Negative charge carriers (e⁻) in Lu₂O₂S (P3̄m1, No. 164) was studied in HSE06 with spin–orbit coupling, where its maximum power factor divided by relaxation time at 300 K with a Seebeck coefficient magnitude of at least 100 μV/K equals 7.7 ×10¹⁰ W/(m K² s).

Within r²SCAN+rVV10, TlHfH₂Cl₈ (C2/m, No. 12) is found to have a R at λ = 450 nm of 11 %, a R at λ = 550 nm of 10 %, a R at λ = 633 nm of 9 % and a R at λ = 650 nm of 9 %.

Within r²SCAN+rVV10, C₉H₁₅NO₂ (P1, No. 1) is found to have a formation energy from the elements of -0.28 eV/atom.

Within r²SCAN+rVV10, K₁₆LiCaV₈Mn₆H₄₈ (Fm3̄m, No. 225) is found to have a density of 2.49 g/cm³, an energy above the lowest-energy combination of other phases of 48 meV/atom, a cohesive energy of 2.64 eV/atom and a DOS at EF of 0.20 per eV per atom.

BaNi (P63/mmc) was studied in r²SCAN+rVV10, where its unscreened intraband plasma energy equals 2.22 eV, its minimum unscreened ħω_p over polarizations equals 1.76 eV, its position of the lowest plasmon resonance equals 6.66 eV, its αs (opaque sample) equals 52 %, its daylight transmission at 10 nm thickness equals 32 % and its hyperbolic spectral bandwidth Δ(ħω) equals 0.00 eV.

Aluminum substituting for magnesium in olivine-type Mg₂GeS₄ (site 4a at 0 0 0, in the growth that favours it most) was studied in r²SCAN with HSE06 band edges, where its energy of formation for net charge +1 with the electron chemical potential at the VBM equals -1.52 eV and its energy of formation for net charge -1 with the electron chemical potential at the VBM equals 4.32 eV.

SrAuZn2Ga (Imm2) was studied in r2SCAN, where its Vzz(Sr) equals 0.38 ×10²¹ V/m², its modulus of the strontium nuclear quadrupole coupling e²Qq/h equals 2.77 MHz, its highest ν_NQR(Sr) equals 0.462 MHz, its Vzz(Ga) equals 1.65 ×10²¹ V/m² and its asymmetry parameter of the electric field gradient at Ga equals 0.33.

K₃Ag₃HgCl₈ (R3̄m, No. 166) was studied in r²SCAN+rVV10, where its K 3p PDOS per atom integrated over occupied states equals 6.0, its K 3p-band center vs. VBM (occupied states) equals -12.42 eV, its Ag 4d PDOS per atom integrated over occupied states equals 9.9, its Ag 4d-band center vs. VBM (occupied states) equals -1.43 eV, its Hg 5d PDOS per atom integrated over occupied states equals 10 and its Hg 5d-band center vs. VBM (occupied states) equals -5.86 eV.

Within r²SCAN with spin–orbit coupling, ZrFeP (P4/nmm) is found to have an orbital moment of Zr for c-axis magnetisation of -0.004 Bohr magnetons.

In experiments on In2O3 (Ia-3), the band gap is 2.6 eV. In2O3 (P63/mmc) was studied in DD-PBE0, where its theoretical smallest direct gap equals 3.120 eV.

BaMgSb₂ (I4/mmm, No. 139) was studied in r²SCAN+rVV10, where its bulk modulus K equals 39 GPa.

HfPt₉In₂ (P4/mmm, No. 123) was studied in r2SCAN, where its absorption cross section per unit volume of a small sphere in water from 400 to 700 nm equals 10 μm²/μm³ and its absorption cross section per unit volume of a small sphere in water from 700 to 1350 nm equals 3.5 μm²/μm³.

the Na₄FeO₄(001) surface (P1̄, No. 2) (top layer Na, then O, from the bulk band edges) was studied in HSE06, where its surface ionization energy equals 4.34 eV.

Within r2SCAN, K₃TlIn₂I₆ (Cm, No. 8) is found to have a formation energy from the elements of -1.24 eV/atom.

rhombohedral Ca₃SiO₅ was studied in r²SCAN+U ΔSCF, scaled to measurement, where its estimated energy of the first Ce³⁺ 4f–5d absorption band equals 3.00 eV.

Within r²SCAN shifted to the HSE06 gap, Ca₂PO₃N (Pnma, No. 62) is found to have a threshold energy for direct absorption of 1 per micrometer of 5.74 eV, a theoretical absorption onset energy minus bandgap of 0.26 eV, a threshold energy for direct absorption of 10 per micrometer of 6.45 eV, a direct optical absorption coefficient α at λ = 589 nm of 0.00 per μm and a maximum theoretical PV efficiency for a 0.5-micrometer-thick absorber (direct absorption only) of 0.0 %.